{"formula": "Ge2As2Te5", "sg": "P-3m1", "xc": "r2SCAN+rVV10", "formation enthalpy [eV atom⁻¹]": -0.01}
{"formula": "Li4AgAuSb2", "sg": "P-4m2", "case": "2 + 2 superlattice", "xc": "LAK", "remark": "doubtful: it includes the strain energy of another functional's geometry", "formation enthalpy [eV atom⁻¹]": -0.44}